First-principles data

PBEsol run on Sc8BiSbTe6 [Fmm2], +1% uniaxial strain along [010] finished: density of states within about 0.4 eV of the Fermi energy = 0.675 states/eV per atom, strain energy = 0.529 meV per atom, σ (uniaxial, tension positive) = 0.546 GPa
r2SCAN run on Ir7Ga [Fm-3m], Ni substituting for Ir (next to 12 Ir), 14.3% Ni finished: density of states within about 0.4 eV of the Fermi energy = 1.141 states/eV per atom
PBEsol run on PuCo3 [R-3m], +1.5% (0001) biaxial strain, out-of-plane dimension fixed (remark: doubtful) finished: density of states within about 0.4 eV of the Fermi energy = 2.027 states/eV per atom, DOS spin polarization near E_F = 74.36 %, largest local spin magnetic moment μ_spin = 4.611 μ_B, strain energy = 6.591 meV per atom, ⟨σ_∥⟩ (tension positive) = 5.066 GPa
LDA run on NiAg7Al8 [Pm-3m] finished: density of states within about 0.4 eV of the Fermi energy = 0.381 states/eV per atom